Formula	Symmetry	System	Functional	Electric field gradient Vzz at the Ga site [10²¹ V/m²]	Asymmetry parameter of the electric field gradient at the gallium site	CQ(⁶⁹Ga) [MHz]	⁶⁹Ga nuclear quadrupole resonance frequency [MHz]
Pt2TiGa	P63/mmc	element: Ga	r²SCAN+rVV10 with spin-orbit coupling	11.49	0.00	47.53	23.76